Calculated properties

According to HSE06 with spin-orbit coupling, trigonal Sr-Sn compound SrSn2 (space group P-3m1) has a HSE06+SOC band gap of 0.00 eV, an E_inv (HSE06, negative for inverted bands) of -1.22 eV and a HSE06 topological band gap of 0.00 eV.